Computed values

According to DFT (PBEsol), MoCu<sub>2</sub>Al [P4/mmm] has a unit cell volume of 51.75 Å³ and a number of atoms in the cell of 4.